DFT results

* CaMgIn3 (space group I-4m2): r2SCAN meta-GGA mean interband ε2 from 800 to 2500 nm 23